When Ba3Te2O9 (R-3m) is calculated with GGA-PBEsol, the volume of the conventional unit cell (hexagonal axes, Z = 3) is 599.1 Å³. We ran r²SCAN on NiCo2MnTe6 (R3) and found that its cell volume (hexagonal axes, Z = 3) is 670.2 Å³ and its volume per atom is 22.34 Å³. When hexagonal BaTlSe$_6$I (P$\bar{6}$m2) is calculated with SevenNet-0 (machine-learned potential), the cell volume (9 atoms) is 321.5 Å³ and the volume per atom is 35.72 Å³. When tetragonal PtSbI (P4$_2$/mmc) is calculated with r2SCAN+rVV10, the volume of the unit cell is 354.7 Å³ and the number of formula units Z is 4. When Ca2Ag (I4/mmm) is calculated with BEEF-vdW, the volume of the unit cell is 193.0 Å³ and the number of atoms in the cell is 6. When rhombohedral ordered CdS$_{0.5}$Te$_{0.5}$ (R$\bar{3}$m) is calculated with GGA-PBEsol, the unit cell volume (hexagonal axes) is 556.4 Å³ and the number of atoms in the cell is 24. When Ca2PtN2 (I4/mmm) is calculated with r2SCAN-L, the unit-cell volume (Z = 2) is 159.4 Å³. When trigonal ZrSn$_3$S$_6$Te$_2$ (P3m1) is calculated with rVV10, the cell volume is 308.1 Å³ and the number of atoms in the cell is 12. We ran DFT-LDA on tetragonal RuIrGe$_2$ (P4/mmm) and found that its volume of the unit cell (Z = 1) is 55.36 Å³. When hexagonal ordered Nb$_2$Ga$_{0.5}$Al$_{0.5}$C (P$\bar{6}$m2) is calculated with r²SCAN, the cell volume V is 116.0 Å³, the number of atoms in the cell is 8 and the volume per atom is 14.50 Å³. We ran r²SCAN on tetragonal ytterbium dicarbide (I4/mmm) and found that its cell volume V is 83.76 Å³ and its number of formula units Z is 2. We ran r²SCAN on LaInGa2O6 (Ibca) and found that its cell volume is 2030 Å³ and its number of atoms in the cell is 160. We ran GGA-PBEsol on orthorhombic Lu$_2$AuCu (Pmc2$_1$) and found that its unit cell volume is 165.2 Å³ and its number of formula units Z is 2. We ran r²SCAN on tetragonal Ag$_2$CuO$_4$ (P4/m) and found that its conventional cell volume (Z = 1) is 102.4 Å³ and its volume per atom is 14.63 Å³. When RbAlF4 (P4/mmm) is calculated with r²SCAN, the unit-cell volume (24 atoms) is 339.8 Å³. We ran GGA-PBE on tetragonal Ga$_4$Bi$_3$Sb (I4mm) and found that its volume of the unit cell is 434.9 Å³ and its number of formula units Z is 2.